First-principles data

## Co5Al3 intermetallic [P3m1, trigonal]
PBEsol+DMFT results
electronic heat capacity coefficient γ: 76.760 mJ/(mol K²)

## Pd6PtGa [P4/mmm]
r²SCAN results
energy above hull: 28 meV/atom
cohesive energy: 4.39 eV/atom
states at Fermi level: 1.01 per eV per atom
unenhanced Sommerfeld coefficient: 18.96 mJ/(mol K²)
density: 12.67 g/cm³
formation energy with spin-orbit coupling: -0.246 eV/atom

## Y4RuRh2 intermetallic [I4/mmm, tetragonal]
r²SCAN results
energy above hull: 70 meV/atom
cohesive energy: 5.39 eV/atom
states at Fermi level: 0.53 per eV per atom
unenhanced Sommerfeld coefficient: 8.68 mJ/(mol K²)
density: 6.98 g/cm³

## orthorhombic calcium dichloride (CaCl2) [Pnnm, orthorhombic]
r2SCAN+rVV10 results
isochoric heat capacity (50 K): 24.9 J/(mol K)
isochoric heat capacity (100 K): 48.6 J/(mol K)
isochoric heat capacity (200 K): 65.7 J/(mol K)
isochoric heat capacity (298 K): 70.5 J/(mol K)
isochoric heat capacity (600 K): 73.8 J/(mol K)
isochoric heat capacity (1000 K): 74.4 J/(mol K)
lab value: heat capacity 72.61 J/(mol K) (orthorhombic C35, 298 K)